| Formula | Space group | Functional | Result |
|---|---|---|---|
| Sr$_{2}$Pd$_{6}$SiB | R-3m, rhombohedral | r²SCAN | reflection dip wavelength λ$_{dip}$ 720 nm; reflectance at the dip 40 % |
| monoclinic Nb$_{2}$O$_{5}$(100)/rhombohedral RbDyS$_{2}$(10-14) stack | - | r2SCAN+rVV10 | ideal work of separation 0.70 J m⁻²; shortest distance across the interface 2.34 Å; interface dipole barrier 0.92 eV |